DFT results

When the CuHg2AlS4(110) surface (I-4) (terminated by half a layer of CuHg over S) is calculated with DFT (r2SCAN), the surface energy σ is 0.5 J m-2.